MgAg2Se4 (I41/a) by TM (remark: doubtful: the average over energy may be far from the value at the Fermi level itself, and can even change the other way) => electronic density of states near the Fermi level (within about 0.4 eV) 0.308 states/eV per atom
AuCCoLa₂ (P4/mmm, no. 123) by TPSS => electronic density of states near the Fermi level (within about 0.4 eV) 0.639 states/eV per atom
Ti2Mo2S5Te3 (P3m1) by HSE06+D3(BJ) => electronic density of states near the Fermi level (within about 0.4 eV) 0.215 states/eV per atom, GH 25.64 GPa, isotropic Young's modulus in the Voigt–Reuss–Hill (VRH) scheme 66.46 GPa, single-crystal elastic constant C11 116.2 GPa, single-crystal elastic constant C12 64.68 GPa, single-crystal elastic constant C13 18.16 GPa
Al₃Ga₃Pd₄ (Pm, no. 6), Pm order with 50% unlike pairs by r²SCAN => electronic density of states near the Fermi level (within about 0.4 eV) 0.242 states/eV per atom, energy relative to the P2/c ordering 1.815 meV/atom